First-principles data

Task: estimate the SG4 result for Al3 Co1 Cu1 Pt1 [Cmmm].
Answer: density of states within about 0.4 eV of the Fermi level 0.409 states/eV per atom

Q: What does r²SCAN give for Ga3 Ni4 Pd1 [P4/mmm]?
A: The density of states within about 0.4 eV of the Fermi level is 0.420 states/eV per atom.